Computed values

With mBEEF, we obtain for CsInNbTe₄Tl (space group #23) a formation energy of -0.54 eV per atom.
With AM05, we obtain for AuFeZr₂ (space group #26) (remark: doubtful: it includes the strain energy of another functional's geometry) a formation energy of -0.34 eV per atom.
Calculations on RbSr2CdF8 (space group Pmmm) with r²SCAN yield a formation energy of -3.19 eV per atom.
With r²SCAN, we obtain for YCu2 (space group P6/mmm) a formation energy of -0.24 eV per atom.
Calculations on Hg₂Rb₂SeTe (space group #12) with optPBE-vdW yield a formation energy of -0.60 eV per atom.
Calculations on Br₂ClSb (space group #1) with HSE06+D3(BJ) yield a formation energy of -0.88 eV per atom.
With r²SCAN, we obtain for Ag₂BaF₈Zn (space group #2) a formation energy of -2.31 eV per atom.
Calculations on La₅O₁₂Ta₂ (space group #12) with SevenNet-l3i5 (machine-learned potential) yield a formation energy of -3.31 eV per atom.
With PBEsol, we obtain for B₆Co₂HfTi (space group #12) a formation energy of -0.78 eV per atom.
Calculations on Na2MgGeTe4 (space group I-42m) with r²SCAN yield a formation energy of -0.73 eV per atom.
With PBEsol, we obtain for ZnAl4P4S (space group R3m) a formation energy of -0.63 eV per atom.
Calculations on As₃BiS₆ (space group #11) with rVV10 yield a formation energy of -0.29 eV per atom.
Calculations on CaCl₅Fe (space group #15) with MACE-MPA-0 (machine-learned potential) (remark: not the ground state) yield a formation energy of -1.46 eV per atom.
Calculations on Mn5GaB2 (space group I4/mcm) with r²SCAN yield a formation energy of -0.23 eV per atom.
With HSE06+D3, we obtain for O₃Sn₂ (space group #148) a formation energy of -1.52 eV per atom.
With AM05, we obtain for AgAs₂Ca₂Cu (space group #187) (remark: doubtful: it includes the strain energy of another functional's geometry) a formation energy of -0.74 eV per atom.
With r2SCAN+U, we obtain for NaO₂V (space group #12) a formation energy of -2.35 eV per atom.
Calculations on Co₃RuSi₈ (space group #65) with r2SCAN+rVV10 (remark: doubtful: it includes the strain energy of another functional's geometry) yield a formation energy of -0.37 eV per atom.
Calculations on B2 CuSc (space group #221) with PBE yield a formation energy of -0.28 eV per atom.
With HSE06, we obtain for F₄MnZn (space group #30) (remark: not the ground state) a formation energy of -2.70 eV per atom.
With r²SCAN, we obtain for N₂Pa₂S (space group #164) a formation energy of -2.10 eV per atom.
With rMS-RPBEl, we obtain for In₆Ti (space group #225) a formation energy of -0.02 eV per atom.
Calculations on ordered W₀.₅Mo₀.₅Si₂ (space group #123) with SevenNet-0 (machine-learned potential) yield a formation energy of -0.49 eV per atom.
With rMS-RPBEl, we obtain for Ti2NbVO8 (space group P2/m) (remark: doubtful: it includes the strain energy of another functional's geometry) a formation energy of -2.63 eV per atom.